## Ba₃MnRu₂O₉ [P3̄m1]
r²SCAN+U results
Ba c-axis RMS displacement at 298 K: 0.075 angstrom
r.m.s. amplitude of thermal vibration of Ba transverse to the c-axis at T = 298 K: 0.075 angstrom
Mn c-axis RMS displacement at 298 K: 0.073 angstrom
r.m.s. amplitude of thermal vibration of Mn transverse to the c-axis at T = 298 K: 0.075 angstrom
Ru c-axis RMS displacement at 298 K: 0.053 angstrom
r.m.s. amplitude of thermal vibration of Ru transverse to the c-axis at T = 298 K: 0.054 angstrom

## Sr2Cu2CoO2Se2 [I4/mmm]
r2SCAN results
Sr c-axis RMS displacement at 298 K: 0.091 angstrom
r.m.s. amplitude of thermal vibration of Sr transverse to the c-axis at T = 298 K: 0.087 angstrom
Cu c-axis RMS displacement at 298 K: 0.131 angstrom
r.m.s. amplitude of thermal vibration of Cu transverse to the c-axis at T = 298 K: 0.161 angstrom
Co c-axis RMS displacement at 298 K: 0.147 angstrom
r.m.s. amplitude of thermal vibration of Co transverse to the c-axis at T = 298 K: 0.069 angstrom

## CsIn₇S₉ [Pmmn]
r²SCAN+rVV10 results
square root of the a-axis mean-square displacement of S at 298 K: 0.105 angstrom
square root of the b-axis mean-square displacement of S at 298 K: 0.135 angstrom
S c-axis RMS displacement at 298 K: 0.120 angstrom

## Al2CrO5 [C2/c]
r²SCAN+U results
square root of the a-axis mean-square displacement of O at 298 K: 0.064 angstrom
square root of the b-axis mean-square displacement of O at 298 K: 0.060 angstrom
O c-axis RMS displacement at 298 K: 0.063 angstrom

## Ba₄MgSi₂N₆ [Fddd]
r2SCAN results
square root of the a-axis mean-square displacement of Si at 298 K: 0.071 angstrom
square root of the b-axis mean-square displacement of Si at 298 K: 0.081 angstrom
Si c-axis RMS displacement at 298 K: 0.076 angstrom
square root of the a-axis mean-square displacement of N at 298 K: 0.085 angstrom
square root of the b-axis mean-square displacement of N at 298 K: 0.115 angstrom
N c-axis RMS displacement at 298 K: 0.109 angstrom

## Cu₂Ga₂SeS₃ [C2]
r2SCAN results
square root of the a-axis mean-square displacement of Cu at 298 K: 0.119 angstrom
square root of the b-axis mean-square displacement of Cu at 298 K: 0.120 angstrom
Cu c-axis RMS displacement at 298 K: 0.118 angstrom
square root of the a-axis mean-square displacement of Ga at 298 K: 0.090 angstrom
square root of the b-axis mean-square displacement of Ga at 298 K: 0.092 angstrom
Ga c-axis RMS displacement at 298 K: 0.093 angstrom

## Cs₃NaCr₂O₈ [P3̄m1]
r2SCAN results
O c-axis RMS displacement at 298 K: 0.183 angstrom
r.m.s. amplitude of thermal vibration of O transverse to the c-axis at T = 298 K: 0.176 angstrom

## TaSn₂ [Fddd]
r2SCAN results
square root of the a-axis mean-square displacement of Ta at 298 K: 0.063 angstrom
square root of the b-axis mean-square displacement of Ta at 298 K: 0.060 angstrom
Ta c-axis RMS displacement at 298 K: 0.064 angstrom
square root of the a-axis mean-square displacement of Sn at 298 K: 0.090 angstrom
square root of the b-axis mean-square displacement of Sn at 298 K: 0.092 angstrom
Sn c-axis RMS displacement at 298 K: 0.099 angstrom

## KNiAsO₄ [R3̄]
r²SCAN+U results
K c-axis RMS displacement at 298 K: 0.100 angstrom
r.m.s. amplitude of thermal vibration of K transverse to the c-axis at T = 298 K: 0.129 angstrom
Ni c-axis RMS displacement at 298 K: 0.084 angstrom
r.m.s. amplitude of thermal vibration of Ni transverse to the c-axis at T = 298 K: 0.071 angstrom
As c-axis RMS displacement at 298 K: 0.070 angstrom
r.m.s. amplitude of thermal vibration of As transverse to the c-axis at T = 298 K: 0.071 angstrom

## Nd₂RhSi₃ [P6/mmm]
r2SCAN results
Nd c-axis RMS displacement at 298 K: 0.073 angstrom
r.m.s. amplitude of thermal vibration of Nd transverse to the c-axis at T = 298 K: 0.078 angstrom
Rh c-axis RMS displacement at 298 K: 0.097 angstrom
r.m.s. amplitude of thermal vibration of Rh transverse to the c-axis at T = 298 K: 0.065 angstrom
Si c-axis RMS displacement at 298 K: 0.091 angstrom
r.m.s. amplitude of thermal vibration of Si transverse to the c-axis at T = 298 K: 0.068 angstrom

## ZnBeSe2 [Pmn21]
r2SCAN results
square root of the a-axis mean-square displacement of Zn at 298 K: 0.104 angstrom
square root of the b-axis mean-square displacement of Zn at 298 K: 0.100 angstrom
Zn c-axis RMS displacement at 298 K: 0.103 angstrom
square root of the a-axis mean-square displacement of Be at 298 K: 0.100 angstrom
square root of the b-axis mean-square displacement of Be at 298 K: 0.097 angstrom
Be c-axis RMS displacement at 298 K: 0.098 angstrom

## ScTaSi2O8 [I-4m2]
r2SCAN results
Sc c-axis RMS displacement at 298 K: 0.058 angstrom
r.m.s. amplitude of thermal vibration of Sc transverse to the c-axis at T = 298 K: 0.057 angstrom
Ta c-axis RMS displacement at 298 K: 0.045 angstrom
r.m.s. amplitude of thermal vibration of Ta transverse to the c-axis at T = 298 K: 0.048 angstrom
Si c-axis RMS displacement at 298 K: 0.046 angstrom
r.m.s. amplitude of thermal vibration of Si transverse to the c-axis at T = 298 K: 0.056 angstrom

## Sr₆Mn₅O₁₅ [R32]
r²SCAN+U results
Sr c-axis RMS displacement at 298 K: 0.096 angstrom
r.m.s. amplitude of thermal vibration of Sr transverse to the c-axis at T = 298 K: 0.085 angstrom
Mn c-axis RMS displacement at 298 K: 0.063 angstrom
r.m.s. amplitude of thermal vibration of Mn transverse to the c-axis at T = 298 K: 0.072 angstrom
O c-axis RMS displacement at 298 K: 0.084 angstrom
r.m.s. amplitude of thermal vibration of O transverse to the c-axis at T = 298 K: 0.097 angstrom

## Ag3Hf2F14 [P-1]
r2SCAN results
square root of the a-axis mean-square displacement of Ag at 298 K: 0.121 angstrom
square root of the b-axis mean-square displacement of Ag at 298 K: 0.106 angstrom
Ag c-axis RMS displacement at 298 K: 0.112 angstrom
square root of the a-axis mean-square displacement of Hf at 298 K: 0.110 angstrom
square root of the b-axis mean-square displacement of Hf at 298 K: 0.097 angstrom
Hf c-axis RMS displacement at 298 K: 0.089 angstrom

## OsPS [P2₁/c]
r2SCAN results
square root of the a-axis mean-square displacement of S at 298 K: 0.053 angstrom
square root of the b-axis mean-square displacement of S at 298 K: 0.052 angstrom
S c-axis RMS displacement at 298 K: 0.052 angstrom

## CsNdCdTe₃ [Cmcm]
r²SCAN+rVV10 results
square root of the a-axis mean-square displacement of Cd at 298 K: 0.130 angstrom
square root of the b-axis mean-square displacement of Cd at 298 K: 0.156 angstrom
Cd c-axis RMS displacement at 298 K: 0.122 angstrom
square root of the a-axis mean-square displacement of Te at 298 K: 0.116 angstrom
square root of the b-axis mean-square displacement of Te at 298 K: 0.130 angstrom
Te c-axis RMS displacement at 298 K: 0.121 angstrom

## RbAg₂FeV₂O₈ [P3̄]
r²SCAN+U results
Rb c-axis RMS displacement at 298 K: 0.102 angstrom
r.m.s. amplitude of thermal vibration of Rb transverse to the c-axis at T = 298 K: 0.128 angstrom
Ag c-axis RMS displacement at 298 K: 0.135 angstrom
r.m.s. amplitude of thermal vibration of Ag transverse to the c-axis at T = 298 K: 0.110 angstrom
Fe c-axis RMS displacement at 298 K: 0.088 angstrom
r.m.s. amplitude of thermal vibration of Fe transverse to the c-axis at T = 298 K: 0.075 angstrom

## Y₃ONS₂ [C2/m]
r2SCAN results
square root of the a-axis mean-square displacement of Y at 298 K: 0.072 angstrom
square root of the b-axis mean-square displacement of Y at 298 K: 0.067 angstrom
Y c-axis RMS displacement at 298 K: 0.072 angstrom
square root of the a-axis mean-square displacement of O at 298 K: 0.075 angstrom
square root of the b-axis mean-square displacement of O at 298 K: 0.075 angstrom
O c-axis RMS displacement at 298 K: 0.078 angstrom

## Sr2TaVO6 [I4/m]
r²SCAN+U results
O c-axis RMS displacement at 298 K: 0.089 angstrom
r.m.s. amplitude of thermal vibration of O transverse to the c-axis at T = 298 K: 0.086 angstrom

## Zr3Ge [P42/n]
r2SCAN results
Zr c-axis RMS displacement at 298 K: 0.080 angstrom
r.m.s. amplitude of thermal vibration of Zr transverse to the c-axis at T = 298 K: 0.075 angstrom
Ge c-axis RMS displacement at 298 K: 0.072 angstrom
r.m.s. amplitude of thermal vibration of Ge transverse to the c-axis at T = 298 K: 0.073 angstrom

## CoGe(BO₃)₂ [R3̄]
r²SCAN+U results
O c-axis RMS displacement at 298 K: 0.076 angstrom
r.m.s. amplitude of thermal vibration of O transverse to the c-axis at T = 298 K: 0.061 angstrom

## BiInO₃ (bismuth indate) [R3̄]
r2SCAN results
Bi c-axis RMS displacement at 298 K: 0.085 angstrom
r.m.s. amplitude of thermal vibration of Bi transverse to the c-axis at T = 298 K: 0.092 angstrom
In c-axis RMS displacement at 298 K: 0.083 angstrom
r.m.s. amplitude of thermal vibration of In transverse to the c-axis at T = 298 K: 0.071 angstrom
O c-axis RMS displacement at 298 K: 0.101 angstrom
r.m.s. amplitude of thermal vibration of O transverse to the c-axis at T = 298 K: 0.091 angstrom

## Cu2BeGeSe4 [I-42m]
r2SCAN results
Cu c-axis RMS displacement at 298 K: 0.116 angstrom
r.m.s. amplitude of thermal vibration of Cu transverse to the c-axis at T = 298 K: 0.121 angstrom
Be c-axis RMS displacement at 298 K: 0.106 angstrom
r.m.s. amplitude of thermal vibration of Be transverse to the c-axis at T = 298 K: 0.104 angstrom
Ge c-axis RMS displacement at 298 K: 0.088 angstrom
r.m.s. amplitude of thermal vibration of Ge transverse to the c-axis at T = 298 K: 0.087 angstrom

## BaMnP₂O₇ [P2₁/c]
r²SCAN+U results
square root of the a-axis mean-square displacement of Ba at 298 K: 0.088 angstrom
square root of the b-axis mean-square displacement of Ba at 298 K: 0.090 angstrom
Ba c-axis RMS displacement at 298 K: 0.105 angstrom
square root of the a-axis mean-square displacement of Mn at 298 K: 0.094 angstrom
square root of the b-axis mean-square displacement of Mn at 298 K: 0.085 angstrom
Mn c-axis RMS displacement at 298 K: 0.107 angstrom